{"formula": "CuIr3Rh12", "sg": "P4/mmm", "xc": "r2SCAN", "copper electric field gradient (Vzz) [×10²¹ V/m²]": 1.25, "ηQ(Cu)": 0.00, "size of the Cu NMR quadrupolar coupling CQ [MHz]": 6.64, "highest-frequency Cu NQR line [MHz]": 3.32}